optPBE-vdW predicts that ilmenite-type ZnMnO₃ has a magnetic moment per formula unit of 3.0 μB. vdW-DF3-opt2 gives SrF in P4/nmm a magnetic moment per formula unit of 0.00 μB. r²SCAN predicts that LiLa₅Si₄ON₁₀ in P1 has a magnetic moment per formula unit of 0.00 μB. r2SCAN+U+rVV10 predicts that KNi2TiO3(AsO4) in R-3 has a magnetic moment per formula unit of 0.00 μB. r2SCAN+rVV10 predicts that Ge₂NiF₆ in P3̄ (remark: another spin order may be lower) has a magnetic moment per formula unit of 2.00 μB. r²SCAN gives V₂Ru₃Si in P3̄m1 a magnetic moment per formula unit of 0.00 μB. r2SCAN+rVV10 gives Sc4Bi3Se in Cmmm a magnetic moment per formula unit of 0.00 μB. GGA-PBE gives Na₃U₂Sb₃ in P6₃/mcm a magnetic moment per formula unit of 5.8 μB.